{"compound": "amorphous Al2HfO5", "system": "Mo(Al) defect, mean over sites", "method": "HSE06 hybrid DFT", "remark": "this method missed its lab check; a learned potential made the glass", "vertical transition level (+1 → +2) relative to the valence band maximum [eV]": 1.03, "vertical defect level below Ec, charge state +1 to +2 [eV]": 4.70, "vertical transition level (+1 → 0) relative to the valence band maximum [eV]": 4.81, "vertical defect level below Ec, charge state +1 to 0 [eV]": 0.92, "vertical transition level (0 → +1) relative to the valence band maximum [eV]": 1.91, "vertical defect level below Ec, charge state 0 to +1 [eV]": 3.82}